First-principles data

Zr6O (P-31m) / r²SCAN / net moment: 0.00 μB/formula unit
B2 MnPd / PBEsol (remark: not the ground state) / total magnetic moment per formula unit: 4.45 μB
Al2MgP4Si (Cm) / r²SCAN / total spin moment: 0.00 μB per formula unit
AlAsGa2Te3 (Cm) / r²SCAN / total spin moment: 0.00 μB per formula unit
Cu3Nd4O12Re (Pmmn) / r²SCAN (remark: 4f moments left out; the magnetic order is undecided) / magnetic moment: 2.01 μB per formula unit
Ag2Tb2Zn15 (R-3m) / r²SCAN (remark: 4f moments left out) / total spin moment per formula unit: 0.00 μB
Cu3S2Tl (C2/m) / r²SCAN+rVV10 / magnetic moment: 0.00 μB/formula unit
Si4O5(BO3)2 (P1) / r²SCAN+rVV10 / net moment: 0.00 μB/formula unit
MnP-type NiSi (Pnma) / r²SCAN / magnetic moment: 0.00 μB per formula unit
In4PSb3 (Pmm2) / r²SCAN+rVV10 / magnetic moment: 0.00 μB/formula unit
HfN2Zn (C2/m) / r²SCAN / net moment: 0.00 μB per formula unit
Mn2Na4O5 (Fddd) / r²SCAN / total spin moment: 0.00 μB/formula unit
Cs3CuMoSeS4 (P21/m) / r²SCAN+rVV10 / magnetic moment: 0.00 μB/formula unit
AlPt5Zr (P4/mmm) / PBEsol / magnetic moment: 0.00 μB per formula unit
Ag13Mg14 (Pm-3m) / r²SCAN / net magnetic moment per formula unit: 0.00 μB
Cu2Sn2TiV (P6_3/mmc) / r²SCAN / magnetic moment: 0.00 μB/formula unit